CCaO5Te (space group Pbca, orthorhombic)
functional: r²SCAN
Bader volume averaged over Ca sites: 11.8 Å^3
Bader volume averaged over C sites: 3.1 Å^3
Bader volume averaged over Te sites: 17.2 Å^3
Bader volume averaged over O sites: 14.1 Å^3

Ca3PdSb2 (space group Pnma, orthorhombic)
functional: r2SCAN+rVV10
Pd–Sb nearest-neighbor distance: 2.73 Å
Ca–Pd nearest-neighbor distance: 3.01 Å